formula & experimental value & method & remark & result \\
\hline
cubic Au (100)/monoclinic HfO$_{2}$ (11$\bar{1}$) Schottky contact, lattice match 2 & Au on HfO2: Schottky barrier for electrons = 3.7 eV (film, internal photoemission) & r2SCAN+rVV10 with HSE06 band edges & this method failed a lab check: a barrier's change between two metals on one substrate & φ$_{Bn}$ 2.30 eV; φ$_{Bp}$ 3.37 eV \\
tetragonal MnIr (110)/monoclinic LuNbO$_{4}$ (010) Schottky contact & - & r2SCAN+rVV10 with HSE06 band edges & this method failed a lab check: a barrier's change between two metals on one substrate & φ$_{Bn}$ 0.943 eV; φ$_{Bp}$ 4.26 eV \\
TaN (11$\bar{2}$0) [P$\bar{6}$2m]/hexagonal BaAgSb (11$\bar{2}$0) Schottky contact & - & r2SCAN+rVV10 with HSE06 band edges & this method failed a lab check: a barrier's change between two metals on one substrate & φ$_{Bn}$ 0.519 eV \\
hexagonal Tl (10$\bar{1}$0)/orthorhombic Rh$_{2}$O$_{3}$ (010) Schottky contact & - & r2SCAN+rVV10 with HSE06 band edges & this method failed a lab check: a barrier's change between two metals on one substrate & φ$_{Bn}$ 1.16 eV; φ$_{Bp}$ 1.40 eV \\
hexagonal MnAs (10$\bar{1}$0)/hexagonal BN (0001) Schottky contact & - & r2SCAN+rVV10 with HSE06 band edges & this method failed a lab check: a barrier's change between two metals on one substrate & φ$_{Bn}$ 3.68 eV; φ$_{Bp}$ 1.84 eV \\
Pm-3m LaZn(100) on I-4 ZnGa2S4(100) & - & r2SCAN+rVV10 with HSE06 band edges & this method failed a lab check: a barrier's change between two metals on one substrate & φ$_{Bn}$ 0.901 eV; φ$_{Bp}$ 2.67 eV \\
Pnma ZrGe(010) on Cmc21 Si2N2O(110) & - & r2SCAN+rVV10 with HSE06 band edges & this method failed a lab check: a barrier's change between two metals on one substrate & φ$_{Bn}$ 3.69 eV; φ$_{Bp}$ 2.96 eV \\
cubic YRh$_{2}$ (110)/tetragonal CuBS$_{2}$ (101) Schottky contact & - & r2SCAN+rVV10 with HSE06 band edges & this method failed a lab check: a barrier's change between two metals on one substrate & φ$_{Bn}$ 1.65 eV; φ$_{Bp}$ 1.08 eV \\
Pm-3m ScAl3(110) on F-43m LiAlGe(110) & - & r2SCAN+rVV10 with HSE06 band edges & this method failed a lab check: a barrier's change between two metals on one substrate & φ$_{Bn}$ 0.247 eV; φ$_{Bp}$ 0.0777 eV \\
P21/m HfTe3(001) on P42/mnm SnO2(100) & - & r2SCAN+rVV10 with HSE06 band edges & this method failed a lab check: a barrier's change between two metals on one substrate & φ$_{Bn}$ -0.222 eV; φ$_{Bp}$ 3.07 eV \\
tetragonal Pt$_{2}$Si (101)/rhombohedral ZnPtF$_{6}$ (01$\bar{1}$2) Schottky contact & - & r2SCAN+rVV10 with HSE06 band edges & this method failed a lab check: a barrier's change between two metals on one substrate & φ$_{Bn}$ 1.37 eV; φ$_{Bp}$ 2.90 eV \\
cubic Cu (110)/orthorhombic LaLuO$_{3}$ (111) Schottky contact & - & r2SCAN+rVV10 with HSE06 band edges & this method failed a lab check: a barrier's change between two metals on one substrate & φ$_{Bn}$ 3.32 eV; φ$_{Bp}$ 3.24 eV \\